{"compound": "HfWTi2Si4", "space_group": "No. 6", "method": "PBEsol", "volume of the conventional unit cell [Å³]": 119.0, "number of atoms in the cell": 8}
{"compound": "CsCdInP2", "space_group": "C2/m", "method": "r2SCAN", "volume of the conventional unit cell (20 atoms) [Å³]": 619.9, "volume per atom [Å³]": 31.00}